Simulation summary

1. B₂FeMo [Amm2]: r²SCAN volume dependence of the magnetic moment, ∂ln m/∂ln V 1.67, bulk modulus under hydrostatic loading 268 GPa
2. Ni₅Pt₄Rh [P4/mmm]: r²SCAN volume dependence of the magnetic moment, ∂ln m/∂ln V 0.96, bulk modulus under hydrostatic loading 232 GPa
3. Ba₆CuPd [P-31c]: r²SCAN volume dependence of the magnetic moment, ∂ln m/∂ln V 0.09, bulk modulus under hydrostatic loading 12.2 GPa
4. InY₃ [P6₃/mmc]: r²SCAN volume dependence of the magnetic moment, ∂ln m/∂ln V 0.78, bulk modulus under hydrostatic loading 50.1 GPa
5. CCoTm [P4₂/mmc]: r²SCAN (remark: 4f moments left out) volume dependence of the magnetic moment, ∂ln m/∂ln V 1.30, bulk modulus under hydrostatic loading 141 GPa
6. Ca₂GaPt [P2₁/m]: r²SCAN volume dependence of the magnetic moment, ∂ln m/∂ln V 0.63, bulk modulus under hydrostatic loading 49.1 GPa
7. Sc5TiZn6 [Cmmm]: r²SCAN volume dependence of the magnetic moment, ∂ln m/∂ln V 0.86, bulk modulus under hydrostatic loading 85.0 GPa
8. Cr₁₃V₂ [P-1]: r²SCAN volume dependence of the magnetic moment, ∂ln m/∂ln V 1.73
9. La2Ni9Ga [Cmmm]: r²SCAN volume dependence of the magnetic moment, ∂ln m/∂ln V 2.34, bulk modulus under hydrostatic loading 142 GPa
10. Mo6Co7 [R-3m]: r²SCAN volume dependence of the magnetic moment, ∂ln m/∂ln V 1.81, bulk modulus under hydrostatic loading 238 GPa
11. AlCo₂Pr₂ [Immm]: r²SCAN (remark: 4f moments left out) volume dependence of the magnetic moment, ∂ln m/∂ln V 1.49, bulk modulus under hydrostatic loading 69.3 GPa
12. Ce₅Si₃ [I4/mcm]: r²SCAN volume dependence of the magnetic moment, ∂ln m/∂ln V 1.96, bulk modulus under hydrostatic loading 55.5 GPa
13. Pr₅Sn₃ [I4/mcm]: r²SCAN (remark: 4f moments left out) volume dependence of the magnetic moment, ∂ln m/∂ln V 1.19, bulk modulus under hydrostatic loading 50.0 GPa
14. Ca₂MnRh₃ [R-3m]: r²SCAN volume dependence of the magnetic moment, ∂ln m/∂ln V 0.50, bulk modulus under hydrostatic loading 109 GPa
15. CrGaO₆Rh [P4₂nm]: r²SCAN volume dependence of the magnetic moment, ∂ln m/∂ln V 1.42, bulk modulus under hydrostatic loading 230 GPa
16. CuO₃Pt [Cmmm]: r²SCAN volume dependence of the magnetic moment, ∂ln m/∂ln V 0.06, bulk modulus under hydrostatic loading 212 GPa